DFT results

Crystal  Space group  experiment  Method  Incompressibility [GPa]
UB2O6  C2  -  r2SCAN+rVV10  56
Ga2AlP2Sb  P3m1  -  PET-OMAD-S (machine-learned potential)  68
ZrScRu2  P4/mmm  -  PET-OMAD-S (machine-learned potential)  163
GaBP2  R3m  -  PET-MAD-S 1.6 (machine-learned potential)  112
D022 TaAl3  -  -  PET-OMAD-S (machine-learned potential)  123
TaNbMo  P3m1  TaNbMo (bcc, Im-3m): bulk modulus 174 GPa (polycrystal, as laser-clad deposit, some gas porosity)  PET-OMat-S (machine-learned potential)  202
Ti3Mo3Al2  R32  -  r2SCAN meta-GGA  168
WGeC2  R3m  -  MACE-MPA-0 (machine-learned potential)  186
Ca2Pd2Mg  Immm  -  PET-OMAD-S (machine-learned potential)  57
ZrNb2CN2  Immm  -  DFT (PBEsol)  291
TiTaMoB6  P-6m2  -  r2SCAN meta-GGA  299
Li4PbSe2I2  P4/mmm  -  PET-OMat-S (machine-learned potential)  23